compound  space group  case  theory  result
NbFe5  F-43m  -  DFT-r2SCAN  hull distance 0.0 meV/atom; cohesion energy 4.98 eV atom⁻¹; total DOS at the Fermi energy 0.60 per eV per atom; band-structure Sommerfeld coefficient γ_band 8.52 mJ/(mol K²); crystallographic density Dx 7.99 g/cc
Y3NiSn3  Imm2  element: Sn  r²SCAN+rVV10, harmonic  r2SCAN first phonon gap ω_top/ω_bottom (no gap = 1) 1.11; ZPVE (r²SCAN) 23.1 meV/atom; phonon entropy at 298 K calculated with r2SCAN 284.9 J/(mol K); Sn phonon band center from r2SCAN 118 cm^-1; ⟨F⟩_Sn (r²SCAN) 119 N/m; r2SCAN rms vibrational amplitude of Sn per Cartesian direction at 0 K 0.0391 angstrom